First-principles data

## Ge$_{5}$S$_{3}$Se$_{6}$Te (P3m1)
rev-vdW-DF2 results
unit cell volume: 336.7 Å³
number of atoms in the cell: 15

## PbCd2SnS4 (Pmmm)
LDA results
unit cell volume (Z = 1): 172.8 Å³
volume per atom: 21.60 Å³

## Ga2SnGeS6 (Fdd2)
r2SCAN+rVV10 results
unit cell volume: 3778 Å³
number of atoms in the cell: 160

## SnSi$_{3}$O$_{8}$ (P3m1)
LDA results
unit cell volume: 227.6 Å³
number of formula units Z: 1

## purple plague (AuAl$_{2}$) (Fm$\bar{3}$m)
PET-OMat-S (machine-learned potential) results
unit cell volume (Z = 4): 221.5 Å³
volume per atom: 18.46 Å³

## FeBe2 (Fd-3m)
r2SCAN results
unit cell volume (Z = 8): 207.6 Å³

## carbon dioxide (Pbcn)
rVV10 results
unit cell volume (12 atoms): 170.9 Å³

## Ba$_{2}$SrTi$_{3}$O$_{9}$ (P4mm)
PBE results
unit cell volume: 194.7 Å³
number of formula units Z: 1